Computed values

crystal & symmetry & functional & elastic constant (C11) [GPa] & elastic constant (C12) [GPa] & elastic constant (C13) [GPa] & elastic constant (C33) [GPa] & elastic constant (C44) [GPa] & elastic constant (C66) [GPa] \\
\hline
Pd$_{2}$CuIn & I4/mmm & r²SCAN & 199 & 126 & 137 & 191 & 74.8 & 67.7 \\